[r²SCAN] intermetallic MnGa3 (Pnma, No. 62): mean Bader charge on manganese atoms = 0.23 e, mean Bader charge on gallium atoms = -0.08 e
[r²SCAN] intermetallic La3RuPt (Pnma, No. 62): mean Bader charge on lanthanum atoms = 1.16 e, mean Bader charge on ruthenium atoms = -1.52 e, mean Bader charge on platinum atoms = -1.97 e
[r²SCAN+rVV10] Na3VSe4 (P-43m): mean Bader charge on sodium atoms = 0.86 e, mean Bader charge on vanadium atoms = 1.46 e, mean Bader charge on selenium atoms = -1.01 e
[r²SCAN] intermetallic AgAu4Bi (P6/mmm, No. 191): mean Bader charge on silver atoms = 0.25 e, mean Bader charge on gold atoms = -0.25 e, mean Bader charge on bismuth atoms = 0.73 e